Simulation summary

[DFT-PBEsol] trigonal MnScCsI6 (P312), biaxial ε∥ = +1.5%, (0001) plane: largest spin moment on one atom = 4.319 μB, magnetocrystalline anisotropy (positive for an easy axis) = 0.009 meV/atom, magnetocrystalline anisotropy per volume (positive for an easy axis) = 0.030 MJ/m³, orbital moment of the most magnetic element = 0.029 μB, energy relative to the unstrained cell = 1.205 meV/atom, mean in-plane stress, positive in tension = 0.295 GPa
[MGGAC] NiSnO3 (R-3): largest spin moment on one atom = 1.732 μB
[DFT (LDA)] CoCu4Sn (F-43m) (remark: not the ground state; doubtful): largest spin moment on one atom = 1.154 μB
[r2SCAN+rVV10] cotunnite-type MnF2(001) (Pnma), 3.4-Å-thick slab (remark: not the ground state): largest spin moment on one atom = 4.413 μB